Calculated properties

| crystal | symmetry | functional | result |
|---|---|---|---|
| Cs2K3Mg4F13 | I4/mmm | r2SCAN+rVV10 | unit cell volume (Z = 2) 622.6 Å³; volume per atom 14.15 Å³ |
| MgZr2Sn | I4/mmm | PBEsol | unit-cell volume 168.3 Å³; number of atoms in the cell 8 |
| Co3Ga2Zn2 | R-3m | PET-OMat-S (machine-learned potential) | conventional cell volume (hexagonal axes) 278.3 Å³; number of formula units Z 3 |
| BaAg2SnSSe3 | Cm | MACE-MPA-0 (machine-learned potential) | unit cell volume 447.9 Å³; number of formula units Z 2 |
| InAlPAs | Pmm2 | PET-OMAD-S (machine-learned potential) | conventional cell volume (4 atoms) 96.13 Å³; volume per atom 24.03 Å³ |
| W2MnCr3 | Amm2 | HSEsol | unit cell volume (Z = 2) 149.0 Å³; volume per atom 12.42 Å³ |
| YSc5 | Cm | r2SCAN | cell volume V (Z = 2) 316.6 Å³ |
| BaInZn2Ge | Imm2 | PBEsol | unit cell volume 226.6 Å³; number of formula units Z 2; volume per atom 22.66 Å³ |